silver manganese tin sulfide (Ag2MnSnS4) in I-4, #82, antimony incorporated on the tin sublattice (Sb_{Sn}), 1 out of 4 / r²SCAN+rVV10 / net spin moment of the cell 0.946 μB / largest spin moment on one atom 4.291 μB
GdSbSiO6 in P312, #149 / r²SCAN / shear modulus 86 GPa / Young's modulus 222 GPa
Ba2ZnBi2 in Ibam, electrons / r²SCAN + SOC (remark: The undoped crystal's own electrons and holes change the coefficient by 10 μV/K or more up to 10²⁰ per cm³ at 300 K, up to 10²⁰ at 600 K and up to 10²¹ at 900 K, and the second set's often at heavier doping and lower temperature too. Those values, of which some even have their sign reversed, hang on the overlap, and on giving electrons and holes the same relaxation time. r2SCAN can close a real gap. HSE06 gives these bands no gap) / Seebeck coefficient at 300 K (doping 1e+18 per cm³) 12 μV/K / Seebeck coefficient at 300 K (doping 1e+19 per cm³) 8 μV/K / Seebeck coefficient at 300 K (doping 1e+20 per cm³) -28 μV/K / Seebeck coefficient at 300 K (doping 1e+21 per cm³) -40 μV/K
ZnAl2Te4 in I-4 / r²SCAN / powder d 34.2 pm/V / largest d with pump and harmonic polarised alike 46.7 pm/V / Miller ratio 0.131 pm/V
barium strontium nickel phosphide (BaSrNi2P2) in P-3m1, #164 / r²SCAN / mean Bader charge (Ba) 1.23 e / mean Bader charge (Sr) 1.39 e / mean Bader charge (Ni) -0.20 e / mean Bader charge (P) -1.11 e
RbBi in P21/c / r²SCAN+rVV10 / hole mass (along b) 0.63 m_e / hole mass (at 4° from c) 4.5 m_e / hole mass (at 4° from the normal to the bc plane) 8.0 m_e
Th2Fe2Sn2C in C2/m / r²SCAN / sizes of spin moments (with spin-orbit coupling, Fe) 2.12 μB
Ba2GeO4 in I4/mmm, #139, cell parameters taken from Ba2SnO4 / HSE / mean distance to the nearest neighbour 2.171 Å / mean distance from the Ge site to its 6 nearest neighbours 1.999 Å
Ni3Sn4(001) [C2/m] on a magnesium phosphide (100) [Ia-3] substrate / r²SCAN+rVV10 / shortest distance across 2.21 Å / interface dipole 0.29 eV
intermetallic Fe4Ni3Pd in Pmma, #51 / r²SCAN / states at the Fermi level per eV per atom of its element (Fe 3d) 0.66 / states at the Fermi level per eV per atom of its element (Ni 3d) 0.36 / states at the Fermi level per eV per atom of its element (Pd 4d) 0.18
intermetallic Zr3Fe2Co in P4/mmm, #123 / r²SCAN / permittivity at 633 nm (ε1) 5.6 / permittivity at 633 nm (ε2) 23
Hf2CuIn in P4/mmm / r²SCAN / calculated band gap with spin-orbit coupling 0.00 eV
Sr2FeRuO6 in C2/m / r²SCAN+U / mean electron effective mass 2.30 m_e
Ti2PtNiAl2 in P-6m2 / HSE03 / calculated band gap 0.00 eV
trigonal Y2O2S / r²SCAN / distance to the next valence band 0.00 eV
intermetallic ErHg in Pm-3m, #221 / r²SCAN / permittivity at 633 nm (ε1) 1.4 / permittivity at 633 nm (ε2) 16
sodium manganese antimonide (NaMnSb) in P4/nmm, #129 / r²SCAN / electron mass (in the ab plane) 1.1 m_e / electron mass (along c) 1.2 m_e
copper vanadium oxide (Cu3VO4) in I-42m, #121 / r²SCAN / energy above hull 53 meV/atom / cohesive energy 4.81 eV/atom / density 5.53 g/cm³
C4H5N3O5 in P-1, #2 / SOGGA / calculated smallest direct gap 2.667 eV
chalcopyrite CuGaSe2 in I-42d, +0.5% biaxial strain in the (100) plane / HISS / calculated band gap 1.95 eV; vs experiment: unstrained CuGaSe2 (chalcopyrite, I-42d): band gap = 1.68 eV (300 K)
copper scandium sulfide (CuScS2) in P3m1, #156, zirconium incorporated on the scandium sublattice (Zr_{Sc}), at the defect's most favorable μ limit / r²SCAN with HSE06 band edges / formation energy with Fermi level in mid gap 0.45 eV
BeCdGe2P4 in I-4, Ge on Cd's site, in the growth that favours it most / r²SCAN with HSE06 band edges (remark: further charges may be stable) / formation energy with Fermi level in mid gap 0.58 eV
CsRb2K3Cl6 in C2/m / r²SCAN+rVV10 / mean Bader basin volume (Cs) 38.0 Å³ / mean Bader basin volume (Rb) 29.0 Å³ / mean Bader basin volume (K) 21.8 Å³ / mean Bader basin volume (Cl) 39.6 Å³
strontium magnesium platinum oxide (Sr3MgPtO6) in R-3c, #167 / r²SCAN shifted to the HSE06 gap / onset of direct absorption at 1 per μm 4.64 eV / calculated onset above band gap 0.15 eV / onset of direct absorption at 10 per μm 4.90 eV / direct absorption at 589 nm 0.00 per μm / efficiency of an ideal solar cell 0.5 μm thick by direct absorption 0.0 %
Nb3IrPt2 in P4/mmm / r²SCAN / lattice constant a 2.821 Å / lattice constant c 12.10 Å / density 14.85 g/cm³ / mean distance to the nearest neighbour 2.800 Å
ordered GeSe0.5S0.5 in Pmc21, #26, arsenic incorporated on the germanium sublattice (As_{Ge}), 2b site (0.5, 0.36, 0.25) / r²SCAN+rVV10 with HSE06 band edges (remark: further charges may be stable) / zero phonon line (hole capture at charge -1) 0.89 eV / relaxation energy (hole capture at charge -1) 0.78 eV / mean phonon energy (hole capture at charge -1) 6 meV / lower bound on the Huang Rhys factor (hole capture at charge -1) 123.0 / classical barrier to nonradiative capture (hole capture at charge -1) 0.00 eV
thorium tungsten oxide (Th2W2O7) in Fd-3m, #227 / r²SCAN / lead of the lowest order, collinear or not, over parallel spins 101 meV per magnetic atom
ScGaB2O6 in R-3, #148 / GW (G₀W₀@r²SCAN) / calculated band gap 7.82 eV
Fe3Rh2Pt3 in Immm / r²SCAN / volume 14.0 Å³/atom
calcium tungsten oxide (CaWO4) in P2/c, #13, (010)-oriented surface / r²SCAN+U / surface ionization energy 7.68 eV
zinc-blende CdTe / r²SCAN+rVV10 / calculated band gap 1.17 eV; vs experiment: band gap = 1.45 eV (cubic)
intermetallic HfIr2In in Fm-3m, #225 / r²SCAN / density 16.55 g/cm³ / mean distance to the nearest neighbour 2.806 Å / lattice constant a 6.480 Å / mean distance from the Hf site to its 8 nearest neighbours 2.806 Å